Computed values

Compound  Space group  Method  Result
Ba5Ho8Mn4O21  I4/m  r²SCAN+U  volume of the unit cell 1091 Å³; number of formula units Z 2; volume per atom 14.35 Å³
Fe2CoIr  Fm-3m  DFT-r2SCAN  conventional cell volume 203.2 Å³; number of atoms in the cell 16; volume per atom 12.70 Å³
CuAl3  Pm-3n  SevenNet-0 (machine-learned potential)  unit-cell volume (8 atoms) 125.3 Å³
La2Ag3ZnSn4  P-4m2  DFT-r2SCAN  volume of the unit cell 243.5 Å³; number of atoms in the cell 10; volume per atom 24.35 Å³
AgMg2InO4  I-42m  DFT-r2SCAN  cell volume (Z = 2) 221.0 Å³; volume per atom 13.81 Å³
C19H14F3N3  P-1  r²SCAN+rVV10  volume of the conventional unit cell 727.7 Å³; number of atoms in the cell 78; volume per atom 9.330 Å³
In3TiBr6  P21/c  r²SCAN+U+rVV10  conventional cell volume (Z = 2) 628.4 Å³
Na2ZnGe2S6  Cc  r²SCANh  unit-cell volume 1023 Å³; number of formula units Z 4